{"compound": "monoclinic TaAs2", "space_group": "C2/m, #12", "method": "r²SCAN", "unit cell volume (12 atoms) [Å³]": 217.0}
{"compound": "orthorhombic BaSiO2(OH)2", "space_group": "Fdd2, #43", "method": "r²SCAN", "volume of the unit cell (64 atoms) [Å³]": 784.6, "volume per atom [Å³]": 12.26}
{"compound": "tetragonal AcAu2Si2", "space_group": "I4/mmm, #139", "method": "r²SCAN", "unit cell volume (Z = 2) [Å³]": 210.2}
{"compound": "orthorhombic Cu2RuO3", "space_group": "Pnna, #52", "method": "r²SCAN", "conventional cell volume (Z = 4) [Å³]": 258.5}
{"compound": "trigonal ordered Na0.5Li0.5NbSe2", "space_group": "P-3m1, #164", "method": "r²SCAN", "cell volume [Å³]": 154.6, "number of atoms in the cell": 8}
{"compound": "Ba", "space_group": "Im-3m", "method": "RPBE", "unit-cell volume [Å³]": 136.8, "number of atoms in the cell": 2, "volume per atom [Å³]": 68.42}
{"compound": "tetragonal ordered Sr1.5Ca0.5HgGe", "space_group": "P-4m2, #115", "method": "DFT-LDA", "conventional cell volume [Å³]": 211.0, "number of atoms in the cell": 8}
{"compound": "tetragonal Pt3HgIn2", "space_group": "P4/mmm, #123", "method": "PET-OMAD-S (machine-learned potential)", "unit-cell volume [Å³]": 103.6, "number of formula units Z": 1}
{"compound": "CdZn4Se4Te", "space_group": "R3m", "method": "BEEF-vdW", "unit-cell volume (hexagonal axes) [Å³]": 793.9, "number of atoms in the cell": 30}
{"compound": "hexagonal KPtP", "space_group": "P-6m2, #187", "method": "r²SCAN", "unit cell volume [Å³]": 71.64, "number of atoms in the cell": 3}
{"compound": "cubic Sc3InO6", "space_group": "Ia-3, #206", "method": "r²SCAN", "unit cell volume [Å³]": 976.8, "number of atoms in the cell": 80, "volume per atom [Å³]": 12.21}
{"compound": "Ta2NbAsC2", "space_group": "Pm", "method": "PET-OMAD-S (machine-learned potential)", "volume of the unit cell (6 atoms) [Å³]": 85.23, "volume per atom [Å³]": 14.21}
{"compound": "InAl3NSb3", "space_group": "R3m", "method": "PET-OMat-S (machine-learned potential)", "unit cell volume (hexagonal axes) [Å³]": 604.0, "number of atoms in the cell": 24, "volume per atom [Å³]": 25.17}
{"compound": "rhombohedral Li5Cu9S9", "space_group": "R3m, #160", "method": "GGA-PBEsol", "conventional cell volume (hexagonal axes) [Å³]": 1078, "number of atoms in the cell": 69}
{"compound": "RbSbO2", "space_group": "C2/c", "method": "r²SCAN", "volume of the unit cell [Å³]": 339.7, "number of formula units Z": 4, "volume per atom [Å³]": 21.23}
{"compound": "hexagonal SbS", "space_group": "P6_3/mmc, #194", "method": "SevenNet-0 (machine-learned potential)", "cell volume [Å³]": 91.42, "number of formula units Z": 2}